crystal & space group & system & functional & magnetization M [μB per atom] & measured \\
\hline
CaPuGe2O7 & C2, No. 5 & - & r2SCAN & 0.36 & - \\
half-Heusler LuNiBi & F-43m & - & r2SCAN & 0.00 & - \\
Li3MnV4O12 & P1, No. 1 & - & r2SCAN+U & 0.30 & - \\
Ga3Tc(NO2)4(NO3)16 & I-4, No. 82 & - & r2SCAN+rVV10 & 0.00 & - \\
LaCoIr & C2/m & - & r2SCAN & 0.00 & - \\
MgFe2O4 & Imma, No. 74 & - & vdW-DF-cx & 0.01 & MgFe2O4 (spinel, Fd-3m): saturation moment per atom 0.157 μB \\
Co2NbSi & Cm & - & r2SCAN & 0.00 & - \\
IrMn3Ag2 & Pm, No. 6 & biaxial ε∥ = -3%, (001) plane & LDA & 0.54 & - \\
HfCrNi6 & Pmm2 & on the lattice of TaCrNi6 & HSE06 & 0.14 & - \\
U4ReOsAl6 & P-3m1, No. 164 & - & PBEsol+SOC & 0.55 & - \\
Ni2PaRuO8 & Cmmm, No. 65 & - & r2SCAN+U & 0.25 & - \\
Ti2NbFe5B2 & P4/mbm, No. 127 & - & r2SCAN & 0.00 & - \\
Li4MnW3O12 & P1 & - & r2SCAN+U & 0.00 & - \\
Ti2Mn12P7 & P-6 & - & r2SCAN & 0.00 & - \\
ThNiSn & P63mc, No. 186 & - & r2SCAN & 0.00 & - \\
Co2Fe6VO8(PO4)3 & C2, No. 5 & - & r2SCAN+U & 0.00 & - \\